First-principles data

| compound | space group | method | remark | result |
|---|---|---|---|---|
| Ni2Y3Zn9 | No. 71 | r2SCAN | - | ΔE_hull 35 meV/atom; E_coh 2.87 eV per atom; DOS(EF) 0.59 per eV per atom; unrenormalised electronic heat capacity coefficient 19.5 mJ/(mol K²); volumetric mass density 6.89 g/cm³ |
| a-(SiO2)0.5(BaO)0.33(TiO2)0.17 | - | r2SCAN+rVV10 | a learned potential made the glass | vibrational entropy at 300 K 2.37 k_B per atom; zero-point vibrational energy 82.5 meV/atom |
| Y2Rh3CuGa4 | P-4m2 | r2SCAN | - | ΔE_hull 62 meV/atom; E_coh 4.72 eV per atom; DOS(EF) 0.60 per eV per atom; unrenormalised electronic heat capacity coefficient 14.2 mJ/(mol K²); volumetric mass density 7.89 g/cm³ |
| B4ScV | No. 71 | PBEsol+DMFT | - | electronic heat capacity coefficient 2.772 mJ/(mol K²) |
| Be2MgN2 | No. 164 | r2SCAN | - | constant-volume heat capacity (Cv, 50 K) 1.0 J/(mol K); constant-volume heat capacity (Cv, 100 K) 10.0 J/(mol K); constant-volume heat capacity (Cv, 200 K) 43.0 J/(mol K); constant-volume heat capacity (Cv, 298 K) 71.0 J/(mol K); constant-volume heat capacity (Cv, 600 K) 106.0 J/(mol K); constant-volume heat capacity (Cv, 1000 K) 117.5 J/(mol K) |
| InIrO4 | P2/c | r2SCAN | - | ΔE_hull 81 meV/atom; E_coh 4.65 eV per atom; DOS(EF) 0.37 per eV per atom; unrenormalised electronic heat capacity coefficient 5.22 mJ/(mol K²); volumetric mass density 8.72 g/cm³; energy of formation including the spin-orbit interaction -1.190 eV per atom |
| BaAg2ZnIn | Imm2 | r2SCAN | - | ΔE_hull 54 meV/atom; E_coh 2.61 eV per atom; DOS(EF) 0.46 per eV per atom; unrenormalised electronic heat capacity coefficient 5.40 mJ/(mol K²); volumetric mass density 7.10 g/cm³ |
| AlB2LuO6 | No. 148 | r2SCAN, harmonic, at constant volume | - | harmonic phonon specific heat Cph at 298 K using the r2SCAN functional 150 J/(mol K) |
| CdI2-type zirconium ditelluride (ZrTe2) | - | r2SCAN+rVV10 | - | mass-specific heat capacity at 300 K 0.214 J g⁻¹ K⁻¹; electronic heat capacity 0.3 J/(mol K) |
| a-Al0.48Zr0.31La0.21O1.352N0.202 | - | r2SCAN+rVV10 | a learned potential made the glass | vibrational entropy at 300 K 2.15 k_B per atom; zero-point vibrational energy 75.0 meV/atom |
| Ce2Cu4LaSi4 | No. 71 | r2SCAN | - | ΔE_hull 0.0 meV/atom; E_coh 4.83 eV per atom; DOS(EF) 0.62 per eV per atom; unrenormalised electronic heat capacity coefficient 16.1 mJ/(mol K²); volumetric mass density 6.29 g/cm³ |
| Ta3Au2 | I4/mmm | r2SCAN | - | ΔE_hull 0.0 meV/atom; E_coh 6.31 eV per atom; DOS(EF) 0.62 per eV per atom; unrenormalised electronic heat capacity coefficient 7.35 mJ/(mol K²); volumetric mass density 17.72 g/cm³; energy of formation including the spin-orbit interaction -0.195 eV per atom |
| Co2FeGa4 | No. 139 | r2SCAN | - | ΔE_hull 78 meV/atom; E_coh 3.76 eV per atom; DOS(EF) 0.30 per eV per atom; unrenormalised electronic heat capacity coefficient 4.90 mJ/(mol K²); volumetric mass density 8.09 g/cm³ |
| Nb5Rh4Zn | No. 123 | r2SCAN | - | ΔE_hull 84 meV/atom; E_coh 5.91 eV per atom; DOS(EF) 0.75 per eV per atom; unrenormalised electronic heat capacity coefficient 17.6 mJ/(mol K²); volumetric mass density 9.97 g/cm³ |
| Al2Cu4MgZn | No. 123 | r2SCAN | - | ΔE_hull 56 meV/atom; E_coh 3.42 eV per atom; DOS(EF) 0.19 per eV per atom; unrenormalised electronic heat capacity coefficient 3.52 mJ/(mol K²); volumetric mass density 6.25 g/cm³ |
| CoNbSe4 | No. 31 | r2SCAN+rVV10 | - | ΔE_hull 10 meV/atom; E_coh 4.44 eV per atom; DOS(EF) 0.19 per eV per atom; unrenormalised electronic heat capacity coefficient 2.64 mJ/(mol K²); volumetric mass density 6.25 g/cm³ |